Crystal  Symmetry  System  Functional  Cubic forces at classical thermal displacements percent of harmonic  Four phonon percent of heat carrying phonons scattering  Tunnelling percent of conductivity
Ba$_2$V(BO$_3$)$_2$  C2/m  calculated at 600 K  r2SCAN+U  20  29  27
mullite-type Bi$_2$Al$_4$O$_9$  -  calculated at 600 K  r2SCAN  18  9  17
Ca$_2$InOsO$_6$  P2$_1$/c  calculated at 300 K  r2SCAN  16  10  9
cadmium thiogallate (CdGa$_2$S$_4$)  -  calculated at 300 K  r2SCAN  18  11  1